PET-OMAD-S (machine-learned potential) run on zinc-blende carborundum (SiC) finished: coefficient of linear expansion at 300 K averaged over the three principal axes = 2.376 ×10⁻⁶ K⁻¹, Grüneisen parameter at 300 K = 0.690, molar heat capacity at constant pressure and 300 K = 27.44 J/(mol K), entropy at 298.15 K = 17.420 J/(mol K); vs experimental value: linear thermal expansion coefficient 4.3 10⁻⁶/K (β, ceramic), heat capacity 27.6 J/(mol K) (β, 298 K, whisker), standard entropy 16.6 J/(mol K) (cubic, 298 K); SiC (phase not stated): Grüneisen parameter 0.76 (300 K)
PET-MAD, harmonic, on a structure that the potential relaxed and DFT didn't run on KNi4Be2As2 in P4/mmm finished: edge ratio ν_high/ν_low of the lowest-lying vibrational band gap predicted by an ML potential (1 for a gapless spectrum) = 1.48, ZPE (MLIP) = 44.4 meV atom⁻¹, harmonic lattice entropy at 298 K from ML force field phonons = 247.5 J/(mol K)